First-principles data

Within r²SCAN, Hf2Ta2Ir (space group I4/mmm, no. 139) is found to have an average Hf Bader charge of 1.30 e, an average Ta Bader charge of -0.34 e and an average Ir Bader charge of -1.93 e.
Within r2SCAN+U, KCrP2O7 (space group P21/c, no. 14) is found to have an average K Bader charge of 0.90 e, an average Cr Bader charge of 2.02 e, an average P Bader charge of 3.88 e and an average O Bader charge of -1.53 e.
Within r²SCAN, LiPr2(CN2)2F3 (space group C2/c) is found to have an average Li Bader charge of 0.92 e, an average Pr Bader charge of 2.32 e, an average C Bader charge of 1.74 e, an average N Bader charge of -1.63 e and an average F Bader charge of -0.84 e.
Within r2SCAN+rVV10, Rb6H2ICl3 (space group C2/m) is found to have an average Rb Bader charge of 0.82 e, an average H Bader charge of -0.79 e, an average I Bader charge of -0.79 e and an average Cl Bader charge of -0.86 e.
Within r2SCAN+rVV10, BiScSe2 (space group R-3m, no. 166) is found to have an average Bi Bader charge of 0.45 e, an average Sc Bader charge of 1.78 e and an average Se Bader charge of -1.11 e.
Within r²SCAN, Mn3Cr3S8 (space group R-3m, no. 166) is found to have an average Mn Bader charge of 1.28 e, an average Cr Bader charge of 1.43 e and an average S Bader charge of -1.01 e.
Within r²SCAN, MnAuZn2 (space group Fm-3m, no. 225) is found to have an average Mn Bader charge of 0.69 e, an average Au Bader charge of -1.10 e and an average Zn Bader charge of 0.21 e.
Within r²SCAN, YbB4O7 (space group Pmn21, no. 31) is found to have an average Yb Bader charge of 1.68 e, an average B Bader charge of 2.44 e and an average O Bader charge of -1.63 e.
RaCdOSe (space group P63mc) was studied in r2SCAN+rVV10, where its average Ra Bader charge equals 1.55 e, its average Cd Bader charge equals 0.86 e, its average O Bader charge equals -1.39 e and its average Se Bader charge equals -1.02 e.
YPt4Zn2Al (space group R-3m, no. 166) was studied in r²SCAN, where its average Y Bader charge equals 1.86 e, its average Pt Bader charge equals -1.28 e, its average Zn Bader charge equals 0.53 e and its average Al Bader charge equals 2.21 e.
Within r²SCAN, YbAuCd (space group Pnma) is found to have an average Yb Bader charge of 1.42 e, an average Au Bader charge of -1.38 e and an average Cd Bader charge of -0.04 e.
Within r²SCAN, Sc3MnRh4 (space group R-3m, no. 166) is found to have an average Sc Bader charge of 1.58 e, an average Mn Bader charge of 0.66 e and an average Rh Bader charge of -1.35 e.
Within r²SCAN, CaRhPd2In4 (space group R-3m, no. 166) is found to have an average Ca Bader charge of 1.40 e, an average Rh Bader charge of -0.72 e, an average Pd Bader charge of -0.76 e and an average In Bader charge of 0.21 e.
Within r²SCAN, In (space group Fmmm, no. 69) is found to have an average In Bader charge of 0.00 e.
CaLa2In (space group P4/mmm) was studied in r²SCAN, where its average Ca Bader charge equals 1.13 e, its average La Bader charge equals 0.47 e and its average In Bader charge equals -2.08 e.
BaSrCuGe3 (space group Fmmm, no. 69) was studied in r²SCAN, where its average Ba Bader charge equals 1.24 e, its average Sr Bader charge equals 1.39 e, its average Cu Bader charge equals -0.31 e and its average Ge Bader charge equals -0.77 e.
CsKWF6 (space group P-31c, no. 163) was studied in r2SCAN+U, where its average Cs Bader charge equals 0.95 e, its average K Bader charge equals 0.91 e, its average W Bader charge equals 2.73 e and its average F Bader charge equals -0.77 e.
KNa2PO3S (space group Cm, no. 8) was studied in r²SCAN, where its average K Bader charge equals 0.85 e, its average Na Bader charge equals 0.87 e, its average P Bader charge equals 3.42 e, its average O Bader charge equals -1.60 e and its average S Bader charge equals -1.22 e.
Within r²SCAN, ordered BaPt3Sn0.5Ge0.5 (space group C2/m, no. 12) is found to have an average Ba Bader charge of 1.39 e, an average Pt Bader charge of -0.67 e, an average Sn Bader charge of 0.71 e and an average Ge Bader charge of 0.52 e.
Within r2SCAN+rVV10, C4H4N4O8 (space group P-1) is found to have an average C Bader charge of 0.24 e, an average H Bader charge of 0.16 e, an average O Bader charge of -0.44 e and an average N Bader charge of 0.49 e.
Ni7Al (space group Fm-3m) was studied in r²SCAN, where its average Ni Bader charge equals -0.29 e and its average Al Bader charge equals 2.06 e.
CsHg2UI6 (space group R-3) was studied in r2SCAN+U, where its average Cs Bader charge equals 0.85 e, its average Hg Bader charge equals -0.01 e, its average U Bader charge equals 2.02 e and its average I Bader charge equals -0.47 e.
Within r²SCAN, TiFe4Al3 (space group P4/mmm, no. 123) is found to have an average Ti Bader charge of 1.34 e, an average Fe Bader charge of -1.56 e and an average Al Bader charge of 1.64 e.
ordered Zr0.5Ti0.5Rh (space group P4/mmm, no. 123) was studied in r²SCAN, where its average Zr Bader charge equals 1.38 e, its average Ti Bader charge equals 1.50 e and its average Rh Bader charge equals -1.44 e.